DFT results

MgAgSn (F-43m, #216) by GGA-PBE -> unit cell volume 281.0 Å³, number of formula units Z 4
V (Im-3m) by WC -> unit cell volume 26.27 Å³, number of atoms in the cell 2
GdSnGe (Cmcm, #63) by r²SCAN -> volume of the unit cell 293.0 Å³, number of atoms in the cell 12
ordered InSb0.25P0.75 (P-43m, #215) by LDA -> unit-cell volume (8 atoms) 214.2 Å³